Computed values

Within GGA-PBE, Sr$_{2}$NiFe$_{2}$N$_{3}$ (C2/c) is found to have a net moment of 0.00 μB/formula unit.
ScIn$_{7}$ (P4/mmm) was studied in r²SCAN, where its magnetic moment per formula unit equals 0.00 μB.
UPdSb$_{2}$ (P4/nmm) was studied in DFT-LDA, where its net moment equals 0.00 μB/formula unit.
CeMn2Si2 (I4/mmm) was studied in r²SCAN (remark: the magnetic order is undecided), where its total magnetic moment equals 1.03 μB per formula unit.
Ni$_{2}$PtMn (Pmmm) was studied in GGA-PBEsol, where its magnetic moment equals 0.00 μB/formula unit.
Tl2CdHfSe4 (C2/c) was studied in r2SCAN+rVV10, where its magnetic moment equals 0.00 μB/formula unit.
Within r²SCAN, Re$_{2}$AlGe (P4mm) is found to have a total magnetic moment per formula unit of 0.00 μB.
Co$_{8}$InGeAl$_{6}$ (Fmmm) was studied in GGA-PBEsol (remark: another spin order may be lower), where its net magnetisation per formula unit equals 1.55 μ_B.